With r²SCAN, we obtain for Ir2SrP2 (P3221, No. 154) a thermal pressure at 300 K (a) of 2.9 MPa/K, a thermal pressure at 300 K (b) of 2.9 MPa/K and a thermal pressure at 300 K (c) of 2.9 MPa/K.

Calculations on MgInRhO4 (P4122) with r²SCAN yield an electrons per atom (filled shells, O 2p) of 5.0 and a band centre from the valence band top (filled shells, O 2p) of -3.99 eV.

Calculations on a neutral Ga-site vacancy (V_Ga) in AlGa2Sb3 (I-4m2, No. 119) (gallium-rich environment) with r2SCAN+rVV10 yield a defect formation energy of 2.48 eV.

Calculations on BeS (P42/mnm, No. 136) (calculated at 600 K) with r²SCAN yield a lattice thermal conductivity (a) of 22 W/(m K), a lattice thermal conductivity (b) of 22 W/(m K) and a lattice thermal conductivity (c) of 38 W/(m K).

Calculations on L12 Ni3Pt (Pm-3m, No. 221) (+3% uniaxial deformation along [110]) with MEAM (force field) yield a volume of 12.1 Å³ per atom.

With r²SCAN, we obtain for a neutral O vacancy in Ba5Pt2O9 (P321) (site 6g at 0.18 0.49 0.47, O-rich) a unrelaxed formation energy of 3.74 eV and a change of net moment of 0.0 μB.

With PBEsol, we obtain for HfGe3Si2N8 (R3m, No. 160) a mean electron mass of 0.38 electron masses.

With r²SCAN, we obtain for TcAl4 (Cm) an absorption of a small sphere in water (400 to 700 nm) of 7.4 μm²/μm³ and an absorption of a small sphere in water (700 to 1350 nm) of 3.2 μm²/μm³.